Computed values

- germanium: HSE assured density-of-states mass of the electrons in HSE06 0.08 mₑ, least vertical distance from the electrons' band to the next, near its edge, in HSE06, up to 5 eV 2.18 eV